Calculated properties

With r2SCAN-L, we obtain for intermetallic ZrFePd₂ in I4/mmm, No. 139 a volume of the unit cell of 127.4 Å³ and a number of formula units Z of 2.

With PET-OMAD-S (machine-learned potential), we obtain for Au3In in Pmmn a unit-cell volume (8 atoms) of 142.8 Å³.

Calculations on intermetallic Li₂AuIn in F4̄3m, No. 216 with r2SCAN meta-GGA yield a cell volume V (16 atoms) of 271.8 Å³ and a volume per atom of 16.99 Å³.

Calculations on lithium lanthanum rhodium phosphide (LiLa₂Rh₄P₃) in P4̄m2, No. 115 with r2SCAN meta-GGA yield a volume of the conventional unit cell (Z = 1) of 167.2 Å³.

With PET-OMAD-S (machine-learned potential), we obtain for intermetallic Li₂IrCd in F4̄3m, No. 216 a cell volume V of 240.6 Å³ and a number of formula units Z of 4.

With r2SCAN+U, we obtain for BeMnSiO4 in Pc a volume of the unit cell (Z = 2) of 154.7 Å³.

With r2SCAN meta-GGA, we obtain for Tm2N in R-3m a unit cell volume (hexagonal axes, 9 atoms) of 174.1 Å³.

Calculations on rocksalt AgCl in Fm3̄m, No. 225 with PET-OMat (a learned potential that was trained on PBE), at its own relaxed structure and not DFT's yield a volume of the unit cell of 175.8 Å³ and a number of formula units Z of 4.

With r2SCAN meta-GGA, we obtain for tetragonal Na₃SbS₄ in P4̄2₁c, No. 114 a volume of the conventional unit cell of 373.4 Å³ and a number of formula units Z of 2.

Calculations on intermetallic La₃Ir₂Sn₇ in Cmmm, No. 65 with r2SCAN meta-GGA yield a unit cell volume of 618.7 Å³ and a number of formula units Z of 2.

Calculations on Mg4Nb4FeRu3Ni4 in P-43m with PET-OMat-S (machine-learned potential) yield a unit cell volume (Z = 1) of 235.2 Å³.

With rVV10, we obtain for C₅H₆N₂O₅ in P1̄, No. 2 a volume of the conventional unit cell of 328.1 Å³ and a number of formula units Z of 2.